{"compound": "Ga2SbP", "space_group": "#122", "method": "r2SCAN", "elastic constant (C11) [GPa]": 112, "elastic constant (C12) [GPa]": 46.0, "elastic constant (C13) [GPa]": 47.3, "elastic constant (C33) [GPa]": 109, "elastic constant (C44) [GPa]": 57.0, "elastic constant (C66) [GPa]": 55.6}
{"compound": "TiMoIr2Co4", "space_group": "Amm2", "method": "HSE06", "formation energy [eV per atom]": 0.0}
{"compound": "intermetallic Sr2Zn4GaAl3", "space_group": "#115", "method": "r2SCAN", "computed band gap [eV]": 0.0}
{"compound": "intermetallic GdCoGa2", "space_group": "#63", "system": "double counting: fixed, bands: pbesol, kelvin: 600", "method": "PBEsol+DMFT at 600 K with a fixed double counting, paramagnetic", "paramagnet's gap by DMFT [eV]": 0.0, "mass enhancement by DMFT": 1.19, "electronic heat capacity coefficient γ by DMFT, per formula unit [mJ/(mol K²)]": 10.1, "paramagnet's largest lasting local moment along one axis by DMFT [μB]": 0.18, "largest instantaneous local moment along one axis by DMFT [μB]": 1.41}
{"compound": "intermetallic Ag3Ga3Al2", "space_group": "#12", "method": "r2SCAN", "mean Bader charge (Ag) [e]": -0.80, "mean Bader charge (Ga) [e]": -0.02, "mean Bader charge (Al) [e]": 1.24}
{"compound": "InGa3SbAs3", "space_group": "#6", "method": "SG4", "volume [Å³ per atom]": 25}
{"compound": "intermetallic NbCo3Al2", "space_group": "#123", "method": "r2SCAN", "nearest neighbours (Co–Al) [Å]": 2.47, "nearest neighbours (Nb–Co) [Å]": 2.67}
{"compound": "Ag2CdSiS3Te", "space_group": "#7", "method": "PET-OMat-S (machine-learned potential)", "shear modulus (Hill average) [GPa]": 13.67, "Young's modulus (Hill average) [GPa]": 36.69, "highest zone-centre vibration of the computed cell [cm⁻¹]": 502.3, "energy relative to the Cm order [meV/atom]": -5.056, "Poisson's ratio (Hill average)": 0.342, "longitudinal speed of sound in a polycrystal [km/s]": 3.475}
{"compound": "CuMgZn2S4 (copper magnesium zinc sulfide)", "space_group": "#121", "method": "r2SCAN", "resistivity times mean free path along worst axis [×10⁻¹⁶ Ω m²]": 30.1, "spin polarisation of current [%]": -61}
{"compound": "Y3AuAl3Ge2 (yttrium gold aluminum germanide)", "space_group": "#189", "system": "(10-10) slab, 18.1 Å thin film", "method": "r²SCAN+SOC", "work function [eV]": 2.9}
{"compound": "CoCrWO6 (cobalt chromium tungsten oxide)", "space_group": "#102", "method": "r²SCAN+U", "volume [Å³ per atom]": 10}
{"compound": "intermetallic ZrTiBi4", "space_group": "#97", "method": "r²SCAN+rVV10", "resistivity times mean free path along worst axis [×10⁻¹⁶ Ω m²]": 61.0}
{"compound": "La4GaSeS2", "space_group": "P2/m", "method": "r²SCAN+rVV10", "mean Bader charge (La) [e]": 1.54, "mean Bader charge (Ga) [e]": -1.69, "mean Bader charge (Se) [e]": -1.45, "mean Bader charge (S) [e]": -1.51}
{"compound": "Fd-3m TiW(100) [bcc (100)] on P42/mnm TiO2(100)", "method": "r²SCAN+rVV10", "shortest distance across [Å]": 1.88, "interface dipole [eV]": -1.66}
{"compound": "beta-Li3VO4", "system": "300 K", "method": "r2SCAN", "frequency below which heat is carried (50%) [cm-1]": 92, "frequency below which heat is carried (90%) [cm-1]": 216}
{"compound": "Rh6CoPt", "space_group": "Cmmm", "method": "MACE-MPA-0 (machine-learned potential)", "lowest optical phonon at the zone centre (negative if imaginary) [cm⁻¹]": 106.1}
{"compound": "intermetallic ScNi4Cu8", "space_group": "#139", "method": "r2SCAN", "field gradient Vzz (Sc) [×10²¹ V/m²]": 0.49, "field gradient's asymmetry (Sc)": 0.00, "quadrupole coupling size (Sc) [MHz]": 2.63, "highest NQR line (Sc) [MHz]": 0.563, "field gradient Vzz (Ni) [×10²¹ V/m²]": -2.52, "field gradient's asymmetry (Ni)": 0.75}
{"compound": "Ca3ZnMnO6 (calcium zinc manganese oxide)", "space_group": "#167", "system": "300 K", "method": "r²SCAN+U", "frequency below which heat is carried (50%) [cm-1]": 74, "frequency below which heat is carried (90%) [cm-1]": 285}
{"compound": "amorphous In71Sn18Al11 oxide", "method": "r²SCAN+rVV10", "remark": "a learned potential made the glass", "electronic dielectric constant": 4.26, "static dielectric constant": 16.1}
{"compound": "zircon-type ZrSiO4", "system": "Ni interstitial migration, 2+ charge state, unpaired electrons: 2", "method": "r2SCAN", "migration barrier (along [0 0 1]) [eV]": 0.79, "upper bound on the migration barrier (in all three dimensions) [eV]": 2.48}
{"compound": "KNaAsSe3", "space_group": "Cmcm", "method": "r²SCAN+rVV10", "interband ε2 (3 eV)": 2.0, "interband ε2 (5 eV)": 5.4}
{"compound": "YRhO3 (yttrium rhodium oxide)", "space_group": "#15", "method": "r2SCAN", "electrons per atom (filled shells, Y 4d)": 1.2, "band centre from the valence band top (filled shells, Y 4d) [eV]": -4.47, "electrons per atom (filled shells, Rh 4d)": 7.3, "band centre from the valence band top (filled shells, Rh 4d) [eV]": -2.63, "electrons per atom (filled shells, O 2p)": 4.9, "band centre from the valence band top (filled shells, O 2p) [eV]": -4.14}
{"compound": "YbPo", "space_group": "#225", "method": "r²SCAN+rVV10", "plasma frequency [eV]": 1.01, "rms Fermi velocity [×10⁵ m/s]": 2.32, "resistivity times mean free path [×10⁻¹⁶ Ω m²]": 152}
{"compound": "TaP (tantalum phosphide)", "space_group": "#109", "system": "electron carriers", "method": "r²SCAN + spin-orbit coupling", "remark": "The undoped crystal's own electrons and holes change the coefficient by 10 μV/K or more up to 10²⁰ per cm³ at 300 K, up to 10²⁰ at 600 K and up to 10²¹ at 900 K, and the second set's often at heavier doping and lower temperature too. Those values hang on the overlap, and on giving electrons and holes the same relaxation time. r2SCAN can close a real gap. HSE06 gives these bands no gap", "highest power factor over relaxation time (with a coefficient of at least 100 microvolt per K, 600 K) [×10¹⁰ W/(m K² s)]": 78}